Li2KAsI6 (R-3, #148) / DFT (PBEsol) / elastic constant C33 12.35 GPa / elastic constant C44 4.00 GPa / Poisson's ratio (Hill average) 0.253 / longitudinal speed of sound in a polycrystal 2.197 km/s / transverse speed of sound in a polycrystal 1.263 km/s / elastic Debye temperature 124.8 K